AlRuCo (No. 107) by LDA (VWN) => net spin moment 0.61 μ_B/atom
PbCd6Te7 (No. 160) by DFT (PBEsol) => electron effective mass m* 0.13 mₑ
Ba2AgN (R3m) by DFT-LDA => calculated direct band gap 0.813 eV
BiBaAtO6 (No. 149) by r²SCAN shifted to the HSE06 gap + SOC => refractive index in the long-wavelength limit 2.17, electronic dielectric constant 4.70, optical constant n at 589 nm 2.31, Δn (long-wavelength limit) 0.172, birefringence Δn at 589 nm 0.225, constringence 8.5
InZn3CuS5 (No. 1) by hybrid DFT (HSE06) => electronic dielectric constant 5.66, refractive index n 2.38, birefringence Δn 0.036, below-gap reflectance 0.167, high-frequency polarizability α_∞ 29.4 Å³ per formula unit
Rb2PbGeI6 (Fm-3m) by r²SCAN+rVV10 => mean energy of the filled germanium 4s states measured from the valence band edge -7.32 eV, electron occupation of the 4p subshell per germanium atom 1.9, electron occupation of the 5p subshell per iodine atom 5.4, mean energy of the filled iodine 5p states measured from the valence band edge -2.42 eV
Sn3AgPt12 (No. 123) by DFT (r2SCAN) => E_f -0.28 eV per atom
CuFeYGe2 (No. 119) by DFT (r2SCAN) => d_NN(Cu–Ge) 2.40 Å, d_NN(Fe–Ge) 2.40 Å, d_NN(Y–Ge) 3.14 Å